* C$_3$H$_9$O$_3$NS [P2$_1$2$_1$2$_1$, No. 19]: r²SCAN+D4 net moment 0.00 μB/formula unit
* MnFe4B2P [I4/mcm]: DFT (r2SCAN) net moment 11.19 μB/formula unit
* Be$_{19}$CrO$_{20}$ [P$\bar{4}$m2, No. 115]: r²SCAN+U net moment 0.00 μB/formula unit
* La$_2$FeAlO$_6$ [P4/mmm, No. 123]: DFT (PBE) (remark: another spin order may be lower) net moment 2.5 μB/formula unit
* Gd$_3$SnN [Pm$\bar{3}$m, No. 221]: hybrid DFT (HSE06) (remark: other calculations of this phase find no net moment) net moment 22.06 μB/formula unit
* MnTiI$_2$Cl$_2$ [P$\bar{3}$m1, No. 164]: r²SCAN+U+rVV10 (remark: the magnetic order is undecided) net moment 7.00 μB/formula unit
* Sc$_{12}$Co$_2$OsSnSi$_2$ [Immm, No. 71]: DFT (r2SCAN) (remark: the magnetic order is undecided) net moment 0.04 μB/formula unit
* CoMnFeTaO6 [P1]: DFT (r2SCAN) net moment 2.0 μB/formula unit
* Ir2GaGe [Pmn21]: r²SCAN+rVV10 net moment 0.00 μB/formula unit
* Sc3SiSe2 [C2/c]: r²SCAN+rVV10 net moment 0.00 μB/formula unit
* Rb2Se2 [P-62m]: r²SCAN+rVV10 net moment 0.00 μB/formula unit
* Sc$_2$MnIr$_3$ [P6$_3$/mmc, No. 194]: DFT (r2SCAN) net moment 0.00 μB/formula unit
* Tl$_2$CuCdCl$_6$ [I4/m, No. 87]: r²SCAN+rVV10 net moment 0.00 μB/formula unit
* Ba$_2$SrPd$_9$ [R$\bar{3}$m, No. 166]: DFT (r2SCAN) net moment 0.69 μB/formula unit
* CrMnAs$_2$ [Pmn2$_1$, No. 31]: DFT (PBEsol) net moment 2.99 μB/formula unit
* Zn$_2$NCl [Pna2$_1$, No. 33]: hybrid DFT (HSE06) net moment 0.00 μB/formula unit
* Y2CrMnO6 [P21/c]: HSEsol (remark: not the ground state) net moment 7.0 μB/formula unit
* ZrNbO$_4$ [C2/m, No. 12]: DFT (r2SCAN) net moment 0.00 μB/formula unit
* PtVO$_4$ [Cmmm, No. 65]: r²SCAN+U net moment 0.00 μB/formula unit
* Cu2CrGeSe4 [I-42m]: DFT (PBEsol) (remark: another spin order may be lower) net moment 3.88 μB/formula unit
* CrRh$_6$Ga [P4/mmm, No. 123]: DFT (r2SCAN) net moment 0.00 μB/formula unit
* Na$_2$NiTiO$_4$ [Pmma, No. 51]: DFT (r2SCAN) net moment 0.00 μB/formula unit
* AuSnAs [P2$_1$3, No. 198]: r²SCAN+rVV10 net moment 0.00 μB/formula unit
* Mg4FeO5 [I4/m]: r²SCAN+U net moment 0.00 μB/formula unit